siliceous ferrierite (SiO2) [Immm]
functional: r²SCAN (on a learned potential's structures, which DFT didn't relax again where its forces were small, with any size correction from that potential's own relaxations)
remark: here with no correction for the supercell's size
migration energy E_m of Cu_i along the easiest route: 1.19 eV

Ba3Sr2Ta4O15 [P-3m1]
functional: r²SCAN (on a learned potential's structures, which DFT didn't relax again where its forces were small, with any size correction from that potential's own relaxations)
migration energy E_m of Cu_i along the easiest route: 0.869 eV